Ca2Pt2In (Immm) by r2SCAN (remark: metallic, and in good metals electrons carry most of the heat) -> Pugh's ratio B/G 2.39, speed of longitudinal sound waves 3.87 km/s, shear-wave speed c_s 2.01 km/s, v_m 2.25 km/s, θ_D 237 K, κ_min 0.55 W/mK
CoInTeO6 (P312), electron transport by r2SCAN+U with spin–orbit coupling -> Seebeck coefficient (1e+18 cm⁻³ doping, 300 K) -353 uV/K, Seebeck coefficient (1e+19 cm⁻³ doping, 300 K) -168 uV/K, Seebeck coefficient (1e+20 cm⁻³ doping, 300 K) -48 uV/K
ordered ZnTe0.5S0.5 (Cm) by r2SCAN -> low-frequency dielectric constant 10.0
Sr2Sc2O5 (P4/mmm), -0.75% (100) biaxial strain by DD-r2SCANH -> calculated minimum direct band gap 4.534 eV